Calculated properties

At the r²SCAN+U level, CaFe(SO4)2 [C2/m, monoclinic] shows an E_hull of 59 meV per atom and a mass density of 3.14 g/cm³.
According to DFT-r2SCAN, CaIrAsO6 [P-31c, trigonal] has an E_hull of 50 meV per atom, a cohesion energy of 4.90 eV atom⁻¹, a mass density of 6.08 g/cm³ and a spin-orbit-corrected formation energy per atom of -1.667 eV atom⁻¹.
At the DFT-r2SCAN level, LiMgAsO4 [Pnma] shows an E_hull of 3 meV per atom, a cohesion energy of 4.69 eV atom⁻¹ and a mass density of 3.75 g/cm³.
According to r²SCAN+U+rVV10, Na3Tl3CrBr8 [C2/m] has an E_hull of 45 meV per atom, a mass density of 4.85 g/cm³ and a spin-orbit-corrected formation energy per atom of -1.218 eV atom⁻¹.
At the r²SCAN+rVV10 level, In2AlF5 [Cmcm, orthorhombic] shows an E_hull of 95 meV per atom, a cohesion energy of 4.49 eV atom⁻¹ and a mass density of 4.03 g/cm³.
At the r²SCAN+rVV10 level, KSbSeS [P-1] shows an E_hull of 3 meV per atom, a cohesion energy of 3.21 eV atom⁻¹, a mass density of 3.71 g/cm³ and a spin-orbit-corrected formation energy per atom of -0.833 eV atom⁻¹.
At the r²SCAN+rVV10 level, Rb4HgS3 [Cc, monoclinic] shows an E_hull of 52 meV per atom, a cohesion energy of 2.72 eV atom⁻¹, a mass density of 3.95 g/cm³ and a spin-orbit-corrected formation energy per atom of -1.062 eV atom⁻¹.
At the r²SCAN+rVV10 level, RbK2P [Fm-3m, cubic] shows an E_hull of 4 meV per atom, a cohesion energy of 1.90 eV atom⁻¹ and a mass density of 2.61 g/cm³.
According to r²SCAN+rVV10, RbAg2CuBr4 [Pmn21, orthorhombic] has an E_hull of 61 meV per atom, a cohesion energy of 2.90 eV atom⁻¹ and a mass density of 5.07 g/cm³.
According to r²SCAN+rVV10, PbSn2I6 [R-3m, rhombohedral] has an E_hull of 0.0 meV per atom, a cohesion energy of 2.68 eV atom⁻¹, a mass density of 5.40 g/cm³ and a spin-orbit-corrected formation energy per atom of -0.550 eV atom⁻¹.
At the r²SCAN+rVV10 level, Rb2NaAlAs2 [Ibam, orthorhombic] shows an E_hull of 0.0 meV per atom, a cohesion energy of 2.83 eV atom⁻¹ and a mass density of 3.61 g/cm³.
According to r²SCAN+rVV10, sodium aluminum bromide [Pnma, orthorhombic] has an E_hull of 0.0 meV per atom, a cohesion energy of 3.27 eV atom⁻¹ and a mass density of 3.31 g/cm³.